Task: estimate the r2SCAN meta-GGA result for YAu3Zn3 (space group R-3).
Answer: ε2 at 0.5 eV excluding the intraband (Drude) term 57, ε2 at 0.75 eV excluding the intraband (Drude) term 55, ε2 at 1 eV excluding the intraband (Drude) term 39, ε2 at 1.25 eV excluding the intraband (Drude) term 36, ε2 at 1.5 eV excluding the intraband (Drude) term 33 and ε2 at 2 eV excluding the intraband (Drude) term 27

Task: estimate the r2SCAN+rVV10 shifted to the HSE06 gap result for Bi1 Ca1 F1 S2 (space group P4/nmm, No. 129).
Answer: refractive index perpendicular to the c axis at 589 nm 4.28 and index of refraction along c at a wavelength of 589 nm 2.80

Task: estimate the r2SCAN meta-GGA result for full-Heusler Rh2MnSi.
Answer: modulus of rigidity (G) 73 GPa

Q: What does r2SCAN+rVV10 give for Cd1 Ga4 Sb4 Se1 (space group R3m, No. 160)?
A: The electron effective mass is 0.05 m_e.

Q: What does r2SCAN meta-GGA give for Al6 Ga12 V1 (space group R-3, No. 148)?
A: The per-atom electron population of the occupied Al(3p) states is 1.9 and the centroid of the occupied Al 3p PDOS (EF = 0) is -4.49 eV.

Task: estimate the dielectric-dependent PBE0 result for amorphous Zr0.8Hf0.2O2 on 4H-SiC (remark: a learned potential made the glass).
Answer: theoretical band-gap energy of the gate insulator 5.525 eV

Task: estimate the r2SCAN meta-GGA result for Ti2MnPt (space group P4/mmm).
Answer: mean Bader charge on titanium atoms 1.35 e, mean Bader charge on manganese atoms -1.04 e and mean Bader charge on platinum atoms -1.67 e

Q: What does r2SCAN meta-GGA give for La1 Pt3 (space group R-3m, No. 166)?
A: The modulus of rigidity (G) is 56.6 GPa, the Young's modulus is 153 GPa, the Poisson coefficient is 0.35, the volumetric mass density is 15.6 g/cm^3, the bulk modulus under hydrostatic loading is 171 GPa and the A^U is 0.26.

Task: estimate the r2SCAN meta-GGA result for Cs4AgAuO (space group P21/m).
Answer: per-atom electron population of the occupied O(2p) states 5.4 and barycentre of the filled part of the O 2p band referenced to the valence band edge Ev -0.25 eV

Task: estimate the HSE06+D3 result for Bi1 Lu1 Po3 (space group R3m, No. 160).
Answer: average volume per atom 34 Å3/atom

Task: estimate the r2SCAN+U+rVV10 shifted to the HSE06 gap result for KVI4 (space group P-1).
Answer: index of refraction at 36° to the a-axis for a wavelength of 589 nm 1.94, index of refraction at 59° to the a-axis for a wavelength of 589 nm 2.17 and index of refraction at 34° to the b-axis for a wavelength of 589 nm 2.29

Task: estimate the r2SCAN meta-GGA result for Ga1 O4 Sb1 (space group I41md, No. 109).
Answer: modulus of rigidity (G) 110 GPa, Young's modulus 283 GPa, Poisson coefficient 0.28, volumetric mass density 6.58 g/cm^3, bulk modulus under hydrostatic loading 211 GPa and A^U 1.2
Experiment gives Ga1 O4 Sb1 (tetragonal, P42/mnm) a density of 6.54 g/cm³ (powder, experimental density).

Task: estimate the r2SCAN+rVV10 result for C2H6N8O3 (space group P-1, No. 2).
Answer: E_hull 398 meV atom⁻¹, cohesive energy of the solid 4.18 eV per atom and volumetric mass density 1.79 g/cm^3

Q: What does r2SCAN+U and HSE06 give for Mg3Fe3(PO4)4 (space group P1)?
A: The max. polar LO freq. is 1172 cm-1.

Q: What does r2SCAN with HSE06 band edges give for a germanium monovacancy in Ge5 Si11 (space group Cm, No. 8) (Wyckoff position 2a (0.87, 0, 0.06))?
A: The emission FWHM at 300 K for hole capture in charge state -1 is 0.23 eV.

Q: What does r2SCAN meta-GGA give for F6 Li2 Sn1 (space group P-31m, No. 162)?
A: The EFG Vzz (Li) is -0.039 ×10²¹ V/m², the quadrupole asymmetry parameter for lithium is 0.00, the Li quadrupolar coupling constant CQ (absolute value) is 0.037 MHz, the highest Li NQR frequency is 0.019 MHz, the EFG Vzz (Sn) is -1.32 ×10²¹ V/m² and the quadrupole asymmetry parameter for tin is 0.00.

Task: estimate the optB86b-vdW result for Bi4Po3 (space group R-3m).
Answer: average volume per atom 36 Å3/atom

Q: What does HSE06 with spin–orbit coupling give for wurtzite GaSb (space group P63mc)?
A: The intrinsic a-axis thermopower at 300 K is -269 μV K⁻¹, the intrinsic a-axis thermopower at 600 K is -274 μV K⁻¹, the intrinsic a-axis thermopower at 900 K is -233 μV K⁻¹, the intrinsic Scc(300 K) is 285 μV K⁻¹, the intrinsic Scc(600 K) is 75 μV K⁻¹ and the intrinsic Scc(900 K) is -112 μV K⁻¹.

Q: What does r2SCAN+U give for Co1 Nb1 O5 Sr1 (space group C2/c, No. 15)?
A: The Néel point is 48 K, the TMF is 74 K, the Curie-Weiss temperature θCW is -82 K, the magnon bandwidth is 9.6 meV, the maximum magnon velocity is 5.2 km s⁻¹ and the velocity of the slowest spin waves is 2.2 km s⁻¹.

Q: What does r2SCAN meta-GGA give for Co2 Mg3 Tb4 (space group P2/m, No. 10) (remark: metallic, and in good metals electrons carry most of the heat)?
A: The B/G is 1.90, the longitudinal speed of sound is 3.54 km s⁻¹, the shear sound velocity is 1.97 km s⁻¹, the average sound velocity is 2.19 km s⁻¹, the ΘD is 226 K and the amorphous limit of the lattice thermal conductivity is 0.50 W/(m·K).

Q: What does derived from HSE06, and from the study of self-trapping (r2SCAN, with the carrier's self-interaction removed), with any spin-orbit correction give for Mg1 Mo2 O9 Zn2 (space group P21/m, No. 11)?
A: The theoretical band gap (including any spin-orbit correction) minus the self-trapped hole level depth is 3.77 eV.

Q: What does r2SCAN meta-GGA give for ScGaO3 (space group R3m)?
A: The net magnetic moment μ is 0.0 μ_B/atom.

Q: What does DFT (PBEsol) give for Ac1 Cu1 O1 Te1 (space group P4/nmm, No. 129) (+2% (001) biaxial strain, out-of-plane dimension fixed)?
A: The lowest zone-centre optic mode frequency (negative when imaginary) is -30.67 cm-1.

Task: estimate the HSE06 hybrid DFT result for Bi5 O12 Os2 (space group C2/m, No. 12).
Answer: theoretical Eg 0.9 eV